a switching path (energies and Berry phases in r²SCAN+U) run on Mo8CrO27 (Ama2) finished: theoretical polarization switching field = 7.3 MV/cm